DFT results

Within r²SCAN, A15 SiW3 is found to have a reflectance (λ = 450 nm) of 58 %, a reflectance (λ = 550 nm) of 56 %, a reflectance (λ = 633 nm) of 52 % and a reflectance (λ = 650 nm) of 51 %.
tetragonal Cu2GeS4Sr (space group I-42m, No. 121) was studied in HSE03, where its computed smallest valence-to-conduction band gap at the same k-point equals 1.886 eV.
Interstitial H in HfSiO4 (space group I41/amd) was studied in HSE (remark: shallow levels aren't counted), where its maximum stable defect charge q equals 1 e and its minimum stable charge equals -1 e.
Within r2SCAN+rVV10, triclinic C11H20N2O4 (space group P-1, No. 2) is found to have a hole effective mass at 5° from the a axis of 3.2 m_e, a hole effective mass at 18° from the normal to the ac plane of 8.6 m_e and a hole effective mass m_h* normal to the (001) plane of 46 m_e.
Within r2SCAN with HSE06 band edges, crystalline W3NbC4 on amorphous ZrO2 (remark: a learned potential made the glass; doubtful) is found to have a hole injection barrier of 3.936 eV.
Within r2SCAN with HSE06 band edges, the Sn_In defect in tetragonal InPS4 (space group I-4, No. 82) (remark: further charges may be stable) is found to have a full width at half maximum of the emission band at 300 K for hole capture at charge -1 of 0.48 eV.
The v_Te× defect in monoclinic Pb7SSe4Te2 (space group C2/m, No. 12) (relative to the pure elements, supercell of 42 atoms) was studied in r²SCAN, where its energy of formation equals 2.24 eV.
Within HSE, tetragonal MnMoO8Pa2 (space group I-4m2, No. 119) is found to have a computed direct band gap of 3.29 eV.
Within r²SCAN, Zr4InGa (space group P4/mcc) is found to have an absolute value of the nuclear quadrupole coupling constant of indium of 198 MHz, a highest ν_NQR(In) of 33.0 MHz, a principal component of the electric field gradient at the gallium site of 7.80 ×10²¹ V/m², an electric field gradient asymmetry η at the gallium nucleus of 0.00, an absolute value of the nuclear quadrupole coupling constant of gallium of 32.2 MHz and a highest ν_NQR(Ga) of 16.1 MHz.
monoclinic InPd8Pt2 (space group C2/m, No. 12) was studied in r²SCAN, where its Re ε_r at 633 nm wavelength equals -16 and its Im(ε) at 633 nm equals 19.
The (001) face of monoclinic AgO6PtTe (space group C2/c, No. 15) (top layer Ag, then 3 O, from the bulk band edges) was studied in r²SCAN, where its surface electron affinity equals 4.89 eV.
Within r²SCAN, rhombohedral AlPd2Y (space group R-3m, No. 166) is found to have a principal component of the electric field gradient at the yttrium site of -6.93 ×10²¹ V/m², an electric field gradient asymmetry η at the yttrium nucleus of 0.00, a principal component of the electric field gradient at the palladium site of 8.85 ×10²¹ V/m², an electric field gradient asymmetry η at the palladium nucleus of 0.00, an absolute value of the nuclear quadrupole coupling constant of palladium of 141 MHz and a highest ν_NQR(Pd) of 42.4 MHz.
Within Boltzmann equation in r2SCAN, orthorhombic Al2InN3 (space group Cmc21, No. 36) is found to have a coherence fraction κ_C/(κ_P + κ_C) at 300 K from r2SCAN BTE calculations of 0.00 %, a r2SCAN Boltzmann-transport lattice thermal conductivity anisotropy (highest/lowest direction) at 300 K of 1.07, a r2SCAN phonon thermal conductivity κ_ph in the direction of poorest heat conduction at 300 K of 61.2 W m-1 K-1, an average relative linewidth ⟨Γ/ω⟩ at 300 K from the r2SCAN phonon Boltzmann equation of 0.40 % and an average lattice thermal conductivity at 300 K from the Boltzmann transport equation with r2SCAN of 63.80 W m-1 K-1.
Within r2SCAN+rVV10 shifted to the HSE06 gap, monoclinic Al2BrClSe2 (space group Cm, No. 8) is found to have a direct-transition absorption onset at α = 1 × 10⁴ cm⁻¹ of 4.61 eV, a computed absorption threshold measured from the band-gap energy of 0.50 eV, a direct-transition absorption onset at α = 10 × 10⁴ cm⁻¹ of 5.25 eV, a coefficient of direct absorption for 589 nm light of 0.00 per μm and a η_max of an ideal 0.5 μm thick solar cell (direct transitions only) of 0.0 %.
P-3m1 BaMg2P2(0001) on P63/mmc BaAgSb(0001) was studied in r2SCAN+rVV10 with HSE06 band edges, where its barrier height for holes going from the film to the substrate equals -1.74 eV and its barrier height for electrons going from the substrate to the film equals -0.343 eV.
Ba on Sr's site in Ba2SrTeO6 (space group R-3) was studied in r2SCAN with HSE06 band edges (remark: further charges may be stable), where its number of unpaired spins in charge state +1 equals 1 and its number of unpaired spins in charge state 0 equals 0.00.
Within r²SCAN, tetragonal MoO4Pt (space group I41md, No. 109) (constrained to the MnPtO4 lattice) (remark: without LO-TO splitting) is found to have a highest-frequency Γ mode without LO–TO splitting of 839 cm^-1.
Within SCAN, trigonal Be2MgP2 (space group P-3m1, No. 164) is found to have a computed bandgap of 1.02 eV.
Si0.09375Ge0.90625/Si0.03125Ge0.96875 on Si(001) was studied in HSE06 with spin–orbit coupling, where its barrier height for electrons going from the first layer to the second layer equals 0.0343 eV, its barrier height for holes going from the first layer to the second layer equals -0.0646 eV, its computed E_g(first layer) equals 0.513 eV and its computed E_g(second layer) equals 0.483 eV.
Within optPBE-vdW, tetragonal Ag2GeHgTe4 (space group I-42m, No. 121) is found to have an enthalpy of formation of -0.06 eV atom⁻¹.
Within r²SCAN, tetragonal Al5Hf2Pd2Ti (space group P4/mbm, No. 127) is found to have an average Bader volume per Hf atom of 15.8 Å3, an average Bader volume per Ti atom of 13.7 Å3, an average Bader volume per Pd atom of 26.1 Å3 and an average Bader volume per Al atom of 14.1 Å3.
monoclinic PaRb2Sc2Te6 (space group C2/m, No. 12) was studied in r2SCAN+rVV10 shifted to the HSE06 gap, where its refractive index n (λ → ∞) equals 2.40, its high-frequency relative permittivity equals 5.78, its real refractive index (589 nm) equals 2.67, its long-wavelength Δn equals 0.245, its birefringence at 589 nm equals 0.448 and its direct-transition absorption onset at α = 1 × 10⁴ cm⁻¹ equals 2.07 eV.
orthorhombic Nb4SnTi (space group Cmmm, No. 65) was studied in r²SCAN, where its mean atomic volume equals 18.4 Å³/atom.
Y2ScPt9 (space group P4/mmm) was studied in r²SCAN, where its mean ε2 over 800–2500 nm (interband only, no Drude term) equals 18.